We ran r2SCAN+rVV10 on K2 Pa2 Se5 (Cmce) and found that its net magnetic moment μ is 0.22 μ_B/atom.
When Cd1 Cu4 S8 Sn2 Zn1 (P-42m) is calculated with r2SCAN meta-GGA, the net magnetic moment μ is 0.00 μ_B/atom.
We ran r2SCAN+U on Cl8 Cr1 Li5 (Cmmm) and found that its net magnetic moment μ is 0.21 μ_B/atom.
When Cl4 Cs2 F2 Rh1 (C2/m) is calculated with r2SCAN+rVV10, the net magnetic moment μ is 0.11 μ_B/atom.
When O4 Ta1 Ti1 (Cmmm) is calculated with r2SCAN+U, the net magnetic moment μ is 0.00 μ_B/atom.
We ran r2SCAN+U on CoCr3(PO4)6 (P1) and found that its net magnetic moment μ is 0.21 μ_B/atom.
When Cu1 Fe1 Zn4 (Cmmm) is calculated with r2SCAN meta-GGA, the net magnetic moment μ is 0.40 μ_B/atom.
We ran r2SCAN+U on F3 Mo5 O12 (P1) and found that its net magnetic moment μ is 0.00 μ_B/atom.